PdCu3Ga8 [Pm-3m, #221]; DFT-r2SCAN; E_hull 0.0 meV per atom; cohesion energy 3.40 eV per atom; density of states at the Fermi energy 0.29 per eV per atom; Sommerfeld constant without mass enhancement 8.2 mJ/(mol K²); mass density 7.30 g cm⁻³
CdSnSbP [I212121]; r2SCAN+rVV10; phonon contribution to the entropy (T = 50 K) 28.8 J/(mol K); phonon contribution to the entropy (T = 100 K) 65.2 J/(mol K); phonon contribution to the entropy (T = 200 K) 119.6 J/(mol K); phonon contribution to the entropy (T = 298 K) 156.0 J/(mol K); phonon contribution to the entropy (T = 600 K) 223.6 J/(mol K); phonon contribution to the entropy (T = 1000 K) 274.4 J/(mol K)
La6Pt13In4 [Im-3m, #229]; DFT-r2SCAN; E_hull 22 meV per atom; cohesion energy 5.69 eV per atom; density of states at the Fermi energy 0.43 per eV per atom; Sommerfeld constant without mass enhancement 23.5 mJ/(mol K²); mass density 12.97 g cm⁻³; formation energy E_f calculated with spin–orbit coupling (SOC) -1.002 eV per atom
CaRhAs2 [I4/mmm, #139]; DFT-r2SCAN; E_hull 70 meV per atom; cohesion energy 4.18 eV per atom; density of states at the Fermi energy 0.45 per eV per atom; Sommerfeld constant without mass enhancement 4.24 mJ/(mol K²); mass density 6.06 g cm⁻³
Fe2Co3Pt2 [C2/m]; DFT-r2SCAN; E_hull 109 meV per atom; cohesion energy 5.11 eV per atom; density of states at the Fermi energy 0.53 per eV per atom; Sommerfeld constant without mass enhancement 8.68 mJ/(mol K²); mass density 12.61 g cm⁻³; formation energy E_f calculated with spin–orbit coupling (SOC) -0.119 eV per atom
YNi5P2 [Immm, #71]; DFT-r2SCAN; E_hull 9 meV per atom; cohesion energy 5.02 eV per atom; density of states at the Fermi energy 0.72 per eV per atom; Sommerfeld constant without mass enhancement 13.60 mJ/(mol K²); mass density 7.24 g cm⁻³
CsLiEu2O4 [Cmcm, #63]; DFT-r2SCAN; E_hull 0.0 meV per atom; cohesion energy 4.84 eV per atom; density of states at the Fermi energy 0.08 per eV per atom; Sommerfeld constant without mass enhancement 1.52 mJ/(mol K²); mass density 6.58 g cm⁻³
Ti4IrCu [P4/mmm, #123]; DFT-r2SCAN; E_hull 29 meV per atom; cohesion energy 5.39 eV per atom; density of states at the Fermi energy 0.46 per eV per atom; Sommerfeld constant without mass enhancement 6.54 mJ/(mol K²); mass density 8.07 g cm⁻³; formation energy E_f calculated with spin–orbit coupling (SOC) -0.426 eV per atom